We ran r²SCAN on Sc₅Co₅Ga [Cmcm, no. 63] and found that its smallest cobalt–cobalt separation d_min is 2.16 Å, its nearest-neighbour bond length d(Co–Ga) is 2.44 Å and its nearest-neighbour bond length d(Sc–Co) is 2.62 Å.
We ran r2SCAN+rVV10 on Na2LaBr4 [Imma] and found that its nearest-neighbour bond length d(Na–Br) is 2.80 Å and its nearest-neighbour bond length d(La–Br) is 3.01 Å.
When PdB₂O₄ [I4̄2d, no. 122] is calculated with r²SCAN, the nearest-neighbour bond length d(B–O) is 1.45 Å and the nearest-neighbour bond length d(Pd–O) is 1.98 Å.
When TiMn4Pt15 [P4/mmm] is calculated with r²SCAN, the nearest-neighbour bond length d(Mn–Pt) is 2.75 Å, the smallest platinum–platinum separation d_min is 2.75 Å and the nearest-neighbour bond length d(Ti–Pt) is 2.75 Å.